When K2MnV2O7 (P-421m) is calculated with r²SCAN+U, the conventional cell volume (24 atoms) is 409.4 Å³ and the volume per atom is 17.06 Å³. When tetragonal LaNbO4 (I41/a, #88) is calculated with vdW-DF2, the unit cell volume is 367.5 Å³ and the number of formula units Z is 4. When hexagonal Ti4AuC2Sb (P-6m2, #187) is calculated with r2SCAN, the unit-cell volume (Z = 1) is 114.9 Å³. When MgZn5GeO8 (Immm) is calculated with MACE-MPA-0 (machine-learned potential), the cell volume V (Z = 2) is 320.7 Å³. We ran r2SCAN on tetragonal HfInSe (P4/nmm, #129) and found that its unit cell volume (Z = 2) is 128.2 Å³. When tetragonal Zr2RuHg (P4/mmm, #123) is calculated with HSE06, the volume of the unit cell (4 atoms) is 77.15 Å³. When monoclinic ordered Ge0.5Sn2.5N4 (Pm, #6) is calculated with PBE, the unit cell volume is 226.2 Å³ and the number of atoms in the cell is 14. We ran r2SCAN on CsUO3Br (P21/m) and found that its cell volume V (12 atoms) is 292.7 Å³ and its volume per atom is 24.39 Å³. We ran PET-OMAD-S (machine-learned potential) on orthorhombic Hf2ZrMoSi2 (Fmm2, #42) and found that its volume of the unit cell is 412.8 Å³, its number of formula units Z is 4 and its volume per atom is 17.20 Å³. We ran WC on tetragonal NaCuSe (P4/nmm, #129) and found that its unit cell volume (6 atoms) is 111.3 Å³. When monoclinic RbVB2O6 (Cc, #9) is calculated with r2SCAN, the unit-cell volume (40 atoms) is 529.6 Å³. We ran r2SCAN on tetragonal SiP (P42/m, #84) and found that its cell volume is 586.8 Å³, its number of formula units Z is 12 and its volume per atom is 24.45 Å³. When monoclinic C16H6S6 (C2/c, #15) is calculated with rVV10, the volume of the conventional unit cell (112 atoms) is 1406 Å³. When RuMo (R-3m) is calculated with PBEsol, the conventional cell volume (hexagonal axes) is 86.14 Å³ and the number of formula units Z is 3. When trigonal Cs3BiSbBr9 (P3m1, #156) is calculated with SevenNet-l3i5 (machine-learned potential), the conventional cell volume (14 atoms) is 585.0 Å³. We ran r²SCAN+U on V2ReO6 (P42/mnm) and found that its volume of the unit cell (Z = 2) is 186.8 Å³.